* Nb2NiO6 (P2_1/c): r2SCAN+U maximum magnetic moment on an individual atom 1.70 μB, μ0M 0.00 T, ferromagnetic stabilization energy relative to the lowest competing magnetic order -4 meV per magnetic atom
* SiO2–Al2O3 glass (91.9 mol% SiO2, 8.1 mol% Al2O3): a learned potential density (d) 2.246 g/cm3, atomic density 67.368 atoms/nm³, average cation CN 4.010